Computed values

Compound; Symmetry; Case; Method; Result
Y-Mg-In compound Y₃MgIn₂; P3̄m1, no. 164; -; DFT-r2SCAN; "second-highest principal plasma energy divided by the highest 0.61; total solar absorptance of a smooth, flat surface 44 %; visible light transmittance of a film 10 nm thick 21 %; plasmonic figure of merit −ε′/ε″ at 633 nm 0.07; power reflection coefficient at 633 nm 59 %; reflectance difference between polarizations at 633 nm 1 points"
AgCd₂GaS₄ (silver cadmium gallium sulfide); I4̄2m, no. 121; substitutional Yb on the Cd site; r²SCAN with HSE06 band edges; "ZPL (e⁻ capture at q = +1) 1.06 eV; Franck-Condon shift dFC for capture of an electron by a center of charge +1 0.16 eV; emission peak energy for radiative electron capture in charge state +1 0.90 eV; emission FWHM at 300 K for electron capture in charge state +1 0.21 eV"